compound; space group; case; theory; peak n-type ZT at 300 K with the calculated lattice thermal conductivity
ordered Mg0.75Hg0.25Te; R3m; temperature: 300; derived from AMSET without the carriers' screening of phonons (r2SCAN's bands fitted to HSE06's, with spin-orbit coupling), and from the phonons' Boltzmann equation (r2SCAN+rVV10); 0.0288